Calculated properties

CaMg14CoO16 [Pmmm, No. 47]
functional: r2SCAN+U
distance to the next valence band of its spin: 0.05 eV

Na3Ga(HPO4)(PO4)(OH) [C2/m, No. 12], free carriers (electrons)
functional: HSE06 + SOC
Seebeck coefficient at 300 K (doping 1e+18 per cm³): -402 μV/K
Seebeck coefficient at 300 K (doping 1e+19 per cm³): -212 μV/K
Seebeck coefficient at 300 K (doping 1e+20 per cm³): -68 μV/K

SrZnAsF [P4/nmm, No. 129], for T = 300 K
functional: r²SCAN
lattice thermal conductivity within one 100 nm grain (a): 3.7 W/(m K)
lattice thermal conductivity within one 100 nm grain (b): 3.7 W/(m K)
lattice thermal conductivity within one 100 nm grain (c): 1.8 W/(m K)

PbGe2Te3 [Cm, No. 8], biaxially strained by -1% in the (001) plane
functional: mBJ
computed band gap: 0.9 eV